compound	space group	method	result
LiMn(SO4)(OH)	P21/c	r2SCAN+U	formation energy relative to the convex hull 0.0 meV/atom; crystal density 3.04 g cm⁻³
C₆H₈MnO₄S₂	P2₁2₁2, #18	r2SCAN+rVV10	average QTAIM charge of Mn 1.52 e; average QTAIM charge of H 0.08 e; average QTAIM charge of C 0.50 e; average QTAIM charge of O -1.29 e; average QTAIM charge of S -0.02 e